Calculated properties

Ta$_{12}$W [No. 166]
functional: r2SCAN meta-GGA
real part of the dielectric constant at a wavelength of 633 nm: 0.64
ε$_2$ at 633 nm: 35

Ba$_2$MgIn$_3$ [No. 69]
functional: r2SCAN meta-GGA
unscreened plasma energy of the conduction electrons: 2.10 eV
minimum unscreened plasma energy over polarizations: 1.82 eV
lowest plasmon energy: 9.81 eV
plasmonic quality factor −ε$_1$/ε$_2$ at 633 nm: 0.35
solar absorptance of an opaque sample: 44 %
luminous transmittance T$_{lum}$ for a 10 nm thin film: 36 %